Sn3Ge2C3 (Cmm2)
functional: DFT (LDA)
remark: doubtful: the cell and its end members may not have kept one structure
energy of mixing from Sn3C5 and Sn3Ge5 in the P-43m structure: 13.80 meV/atom